Simulation summary

tetragonal GaTiTaO6 (P-42_1m) by r²SCANh => magnetic moment 0.00 μB per atom
Ca3Ge3Mo2O12 (Ia-3d) by r²SCAN+U => magnetic moment 0.00 μB per atom
Y4SiN4 (Cmcm) by r²SCAN (remark: the magnetic order is undecided) => magnetic moment 0.03 μB per atom
spinel trinickel tetrasulfide by r²SCAN-L => magnetic moment 0.00 μB per atom
SrNbVO6 (P21/c) by r²SCAN => magnetic moment 0.00 μB per atom
BaCaTi2O6 (Amm2) by r²SCAN => magnetic moment 0.00 μB per atom
cubic Ce3CrN (Pm-3m) by r²SCAN => magnetic moment 1.34 μB per atom
monoclinic Ag3IrCl2F6 (C2/m) by r²SCAN => magnetic moment 0.00 μB per atom
tetragonal MnF4 (manganese tetrafluoride) (I4_1md) by r²SCAN+U => magnetic moment 0.60 μB per atom
monoclinic SrScF5 (C2/c) by r²SCAN => magnetic moment 0.00 μB per atom
VSe4 (C2/c) by r²SCAN+rVV10 => magnetic moment 0.00 μB per atom
cubic Ag3Ir3O11 (Pn-3) by r²SCAN => magnetic moment 0.00 μB per atom
tetragonal CeRu2Si2 (I4/mmm) by LDA+U => magnetic moment 0.00 μB per atom
monoclinic Sr5AuP (P2_1/m) by r²SCAN => magnetic moment 0.06 μB per atom
monoclinic MnFeSi5 (P2_1/m) by r²SCAN => magnetic moment 0.00 μB per atom
trigonal Sc2ZrZn3 (P-3m1) by r²SCAN => magnetic moment 0.00 μB per atom